Simulation summary

Mo₆PtGa in Pm3̄, no. 200 was studied in r²SCAN, where its ΔE_f equals -0.15 eV atom⁻¹.
Within r²SCAN+rVV10, Sr₆RhIr in Amm2, no. 38 is found to have a ΔE_f of -0.14 eV atom⁻¹.
La5PdTe2 in Pbam was studied in r²SCAN+rVV10, where its ΔE_f equals -1.08 eV atom⁻¹.
Within r²SCAN, Sc6Pt5 in Immm is found to have a ΔE_f of -1.22 eV atom⁻¹.
Within r²SCAN, cubic perovskite strontium chromite in Pm3̄m, no. 221 is found to have a ΔE_f of -2.68 eV atom⁻¹.
CaZnPH in R3̄m, no. 166 was studied in MACE-MPA-0+D3(BJ) (machine-learned potential), where its ΔE_f equals -0.78 eV atom⁻¹.
Pb₃Zn₃Te₅Se in Cm, no. 8 was studied in optB88-vdW, where its ΔE_f equals -0.25 eV atom⁻¹.
Within AM05, TiPtSi in P6₃mc, no. 186 is found to have a ΔE_f of -1.00 eV atom⁻¹.